Simulation summary

Compound; Symmetry; Method; ωLO,max [1/cm]
silver zinc phosphate; P21/c, #14; r2SCAN; 1108
carlfriesite (CaTe3O8); -; r2SCAN; 762
Er(SeO3)F; P21/c, #14; r2SCAN; 875
BaGa2Ge2O8; C2/c, #15; r2SCAN; 931
bismuth triselenide; P-3m1, #164; r2SCAN and r2SCAN+rVV10; 182
K5Pr4Si4O16F; I-4; r2SCAN; 988
monoclinic yttrium orthoniobate; -; r2SCAN; 844
CsBF4; Pnma; r2SCAN; 1154
Ca2MgO3; P-3m1, #164; r2SCAN; 613
dicalcium pyrophosphate; C2/m, #12; r2SCAN; 1217
V3O4F2; Pmn21; PBEsol+U; 692
cubic lanthanum(III) oxide; Ia-3, #206; r2SCAN; 538